FeB-type YPt / DFT (r2SCAN) / heat capacity at constant volume (50 K): 23.8 J/(mol K) / heat capacity at constant volume (100 K): 39.8 J/(mol K) / heat capacity at constant volume (200 K): 47.0 J/(mol K) / heat capacity at constant volume (298 K): 48.6 J/(mol K) / heat capacity at constant volume (600 K): 49.6 J/(mol K) / heat capacity at constant volume (1000 K): 49.8 J/(mol K)
(101)-oriented Co2TlSe2 surface [I4/mmm, no. 139], 10.9 Å slab / PBEsol+DMFT / linear specific heat coefficient γ: 18.170 mJ/(mol K²)
Rh4Zn3Sn [P4/mmm, no. 123] / a learned potential, harmonic, at constant volume, without any electrons' part, on a structure that the potential relaxed and DFT didn't / harmonic phonon heat capacity at 298 K calculated with a machine-learned potential: 188.0 J/(mol K)
MgRh2ZnGa2 [P-3m1] / PBEsol+DMFT / linear specific heat coefficient γ: 5.526 mJ/(mol K²)